DFT results

HSE06 run on (011) AgCoPO4 surface [P-1, no. 2], O-terminated, with O and AgCoP beneath, from the bulk band edges finished: surface ionization energy = 6.82 eV
r2SCAN run on (100) Zn3P4S surface [Pna2_1, no. 33] finished: surface ionization energy = 5.20 eV
r2SCAN run on MoN2 (molybdenum dinitride) [P-6m2, no. 187], (10-12)-oriented surface, MoN-terminated, with N beneath, from the bulk band edges finished: surface ionization energy = 4.17 eV
HSE06 run on (0001) Bi6GeTe10 surface [R-3m, no. 166], Te-terminated, with Bi, Te, Bi, Te, Te, Bi, Te and Ge beneath, from the bulk band edges finished: surface ionization energy = 5.24 eV
HSE06 run on (100) Ag2CuVTe4 surface [P-42m, no. 111], terminated by a half-occupied layer of Ag, with 2 Te beneath, from the bulk band edges finished: surface ionization energy = 4.39 eV
r2SCAN run on (110) Be2GeO4 surface [I-42d, no. 122] finished: surface ionization energy = 8.84 eV
r²SCAN+D4 run on (11-20) LiBeAs surface [P6_3mc, no. 186], 7.7 Å thick finished: surface ionization energy = 4.12 eV
PBEsol run on Sc2S3 (scandium sesquisulfide) [Fddd, no. 70], (010)-oriented surface, 10.3 Å thick finished: surface ionization energy = 5.60 eV
r2SCAN run on Ga(IO3)3 (gallium iodate) [P6_3, no. 173], (10-10)-oriented surface, O-terminated, with O, I and O beneath, from the bulk band edges finished: surface ionization energy = 8.57 eV
r²SCAN+rVV10 run on (011) CdIn3SnP5 surface [C222_1, no. 20] finished: surface ionization energy = 5.44 eV
r2SCAN run on (110) Cu4Si5S8 surface [I-4, no. 82] finished: surface ionization energy = 5.53 eV
HSE06 run on BaZnO2 (barium zincate) [Pna2_1, no. 33], (010)-oriented surface, 7.3 Å thick finished: surface ionization energy = 4.83 eV
r2SCAN run on HgWO4 (mercury(II) tungstate) [C2/c, no. 15], (110)-oriented surface, terminated by a half-occupied layer of Hg, with O beneath, from the bulk band edges finished: surface ionization energy = 7.33 eV
r²SCAN+D3(BJ)-ATM run on Y2Zr2O7 [C2/m], (010) surface, 9.4 Å film finished: surface ionization energy = 6.02 eV
HSEsol run on InAsO4 (indium(III) arsenate) [I4_1/amd, no. 141], (100)-oriented surface, 10.3 Å thick finished: surface ionization energy = 9.08 eV
r2SCAN run on BiSb3SeTe5, sheet, uniaxial ΔL/L_0 = +2% along the in-plane direction orthogonal to a shortest lattice vector (remark: doubtful) finished: ionization potential = 5.20 eV
HSE06 run on (110) BiAl2S4 surface [P4/nnc, no. 126], terminated by a half-occupied layer of Bi, with S beneath, from the bulk band edges finished: surface ionization energy = 5.94 eV
HSE06 run on (010) LiMgAsO4 surface [Pnma, no. 62], terminated by a half-occupied layer of Li, with O beneath, from the bulk band edges finished: surface ionization energy = 8.26 eV
r2SCAN run on (100) Y3Au3Sb4 surface [I-43d, no. 220], terminated by 2 Sb, with Y2Au2 beneath, from the bulk band edges finished: surface ionization energy = 4.70 eV
HSE06 run on Na3AlH6 (trisodium hexahydroaluminate) [P2_1/c, no. 14], (001)-oriented surface, H-terminated, with 2 Na beneath, from the bulk band edges finished: surface ionization energy = 5.05 eV
HSE06 run on (0001) InSiTe3 surface [P-31m, no. 162], terminated by 3 Te, with Si beneath, from the bulk band edges finished: surface ionization energy = 5.53 eV
r2SCAN run on Y2Si2O7 [Fd-3m], (110) surface finished: surface ionization energy = 5.53 eV
r²SCAN+U run on (001) SrMn(SeO3)2 surface [P2_1/c, no. 14], MnSeO-terminated, with a half-occupied layer of O, a half-occupied layer of O and O beneath, from the bulk band edges finished: surface ionization energy = 5.32 eV
r²SCAN+U run on (001) inverse spinel nickel gallate surface [Imma, no. 74] finished: surface ionization energy = 8.09 eV